DFT results

compound & symmetry & case & functional & remark & result \\
\hline
radium strontium chloride (Ra$_2$SrCl$_6$) & Immm, No. 71 & - & r2SCAN+rVV10 shifted to the HSE06 gap & - & direct-transition absorption onset at α = 1 × 10⁴ cm⁻¹ 6.67 eV; calculated energy difference ΔE (absorption onset minus band gap) 0.21 eV; direct-transition absorption onset at α = 10 × 10⁴ cm⁻¹ 7.26 eV; direct absorption coefficient at 589 nm 0.00 per μm; ideal solar cell efficiency for a 0.5 μm thick absorber with direct absorption only 0.0 % \\
La$_4$Au$_3$Al intermetallic & Pmm2, No. 25 & - & r2SCAN & - & stiffness coefficient c$_{11}$ 74.1 GPa; stiffness coefficient c$_{12}$ 52.9 GPa; stiffness coefficient c$_{13}$ 51.9 GPa; stiffness coefficient c$_{22}$ 89.3 GPa; stiffness coefficient c$_{23}$ 51.0 GPa; stiffness coefficient c$_{33}$ 81.4 GPa \\
LiBaPO$_4$ & P31c, No. 159 & T = 300 K & r2SCAN & - & frequency at 50% cumulative lattice thermal conductivity 61 cm⁻¹; frequency at 90% cumulative lattice thermal conductivity 236 cm⁻¹ \\
β-Si$_3$N$_4$ & - & B$_\text{Si}$-O$_\text{i}$ & HSE06 & the host may rearrange around B_Si–O_i(-3); B_Si–O_i can rearrange into a lower defect & metastable (−2/−3) defect level above the top of the valence band 2.26 eV; metastable (−2/−3) defect level below the bottom of the conduction band 3.52 eV \\
Zr$_4$NiRu$_3$ intermetallic & Pmmm, No. 47 & - & r2SCAN & - & V$_{zz}$(Ni) -2.64 ×10²¹ V/m²; Ni-site field-gradient asymmetry parameter 0.08; magnitude of the Ni quadrupole coupling constant 10.3 MHz; highest Ni NQR frequency 5.17 MHz \\
Zr$_5$Co$_4$Ru intermetallic & P4/mmm, No. 123 & - & r2SCAN & - & mean ε2 over 800–2500 nm (interband only, no Drude term) 22 \\
TiTa(PO$_4$)$_3$ & R3c, No. 161 & - & r2SCAN & - & vibrational free energy F$_{vib}$ at T = 50 K 94 meV per atom; vibrational free energy F$_{vib}$ at T = 100 K 93 meV per atom; vibrational free energy F$_{vib}$ at T = 200 K 85 meV per atom; vibrational free energy F$_{vib}$ at T = 298 K 71 meV per atom; vibrational free energy F$_{vib}$ at T = 600 K -1 meV per atom; vibrational free energy F$_{vib}$ at T = 1000 K -148 meV per atom \\
platinum indium boride (Pt$_3$InB) & R$\bar{3}$m, No. 166 & - & r2SCAN & - & electronic density of states N(E$_F$) with SO coupling 0.28 per eV per atom \\
sodium strontium tin iodide (Na$_2$SrSnI$_6$) & R3, No. 146 & Hg$_\text{Na}$ (site 2 of 2), 1-in-6 replacement & r2SCAN & - & unit-cell parameter a 8.082 Å; c 22.16 Å; average distance from the dopant site to its 6 nearest neighbors 3.318 Å; ΔV/V (per-atom volumes) 0.611 % \\
TiPd$_{14}$Ag intermetallic & P4/mmm, No. 123 & - & r2SCAN & - & lightness (L*) 87; colour parameter a* -1; color parameter b* 4; chroma C* 4 \\
Nb2Rh5Pt5 & C2/m & - & r2SCAN & - & Bader volume averaged over Nb sites 11.5 Å^3; Bader volume averaged over Rh sites 14.5 Å^3; Bader volume averaged over Pt sites 16.7 Å^3 \\
Cu$_4$Zn$_5$Ga intermetallic & C2/m, No. 12 & - & r2SCAN & - & stiffness coefficient c$_{44}$ 40.6 GPa; stiffness coefficient c$_{55}$ 30.8 GPa; stiffness coefficient c$_{66}$ 54.3 GPa; stiffness coefficient c$_{15}$ -26.4 GPa; stiffness coefficient c$_{25}$ 14.7 GPa; stiffness coefficient c$_{35}$ -4.9 GPa \\